Computed values

r2SCAN gives hexagonal Zr3FeAl3Ge2 in P-62m a unit cell volume (9 atoms) of 153.1 Å³.
SevenNet-0 (machine-learned potential) predicts that MgHfTiO5 in Amm2 has a unit cell volume (Z = 4) of 403.7 Å³.
PBEsol gives SnCd3SSe3 in I4mm a unit cell volume of 359.1 Å³ and a number of formula units Z of 2.
r2SCAN predicts that tetragonal Ca3N2 in I4/m has a unit cell volume (40 atoms) of 947.6 Å³.
PET-OMAD-S (machine-learned potential) predicts that NiAs2 in C2/c has a unit cell volume (Z = 4) of 205.0 Å³.
HSE06 predicts that O3-NaTiO2 in R-3m has a unit cell volume (hexagonal axes) of 131.4 Å³ and a number of atoms in the cell of 12.
PET-MAD-S 1.6 (machine-learned potential) gives orthorhombic Mg2AgAlS4 in Ama2 a unit cell volume (Z = 4) of 704.9 Å³.
r2SCAN predicts that rhombohedral Cu3TaSe3S in R3m has a unit cell volume (hexagonal axes, Z = 3) of 533.3 Å³.
MACE-MPA-0 (machine-learned potential) predicts that trigonal Al4ZrC4 in P-3m1 has a unit cell volume of 215.4 Å³, a number of atoms in the cell of 18 and a volume per atom of 11.97 Å³.
r2SCAN gives cubic perovskite CaNiH3 a unit cell volume of 42.75 Å³ and a number of formula units Z of 1.
GFN1-xTB (tight binding) gives AlB5N6 in P-62m a unit cell volume (Z = 1) of 123.4 Å³.
HSE06 predicts that rhombohedral PbTaNbV2O11 in R3m has a unit cell volume (hexagonal axes) of 737.6 Å³, a number of formula units Z of 3 and a volume per atom of 15.37 Å³.
r2SCAN+U predicts that triclinic Sc2V7O10 in P1 has a unit cell volume (Z = 1) of 201.0 Å³.
PET-OMAD-S (machine-learned potential) gives geikielite (MgTiO3) in R-3 a unit cell volume (hexagonal axes, 30 atoms) of 305.8 Å³ and a volume per atom of 10.19 Å³.
r2SCAN+rVV10 gives trigonal Cd2MnTe3 in P3m1 a unit cell volume (6 atoms) of 200.2 Å³.
r2SCAN predicts that tetragonal Pd29Se4 in P-42m has a unit cell volume of 546.8 Å³, a number of formula units Z of 1 and a volume per atom of 16.57 Å³.
LDA predicts that MoReSe4 in P-6m2 has a unit cell volume (Z = 1) of 114.0 Å³.
PBEsol gives tetragonal BaO2 in I4/mmm a unit cell volume (6 atoms) of 96.14 Å³.
r2SCAN predicts that tetragonal GeO2 in I4_1/amd has a unit cell volume (Z = 4) of 125.7 Å³ and a volume per atom of 10.47 Å³.
PBEsol predicts that tetragonal BaAgPS4 in I-4 (remark: doubtful: it relaxed to a cell whose proportions differ from the given one's by over 8%) has a unit cell volume of 389.6 Å³ and a number of formula units Z of 2.
MACE-MPA-0 (machine-learned potential) predicts that CsAg2CeCl6 in R3 has a unit cell volume (hexagonal axes) of 918.1 Å³ and a number of atoms in the cell of 30.
r2SCAN-L predicts that trigonal Hf2S in P-3m1 has a unit cell volume of 57.79 Å³ and a number of formula units Z of 1.
PBEsol gives tetragonal Co3Cu4 in I4mm a unit cell volume (14 atoms) of 153.1 Å³.
r2SCAN0 gives monoclinic HgCd2STe2 in C2 a unit cell volume (Z = 2) of 337.4 Å³.